MoNb in Pm3̄m, No. 221 by RPBE (remark: doubtful: it includes the strain energy of another functional's geometry) -> energy of mixing from Mo and Nb in the Im-3m structure -120.1 meV/atom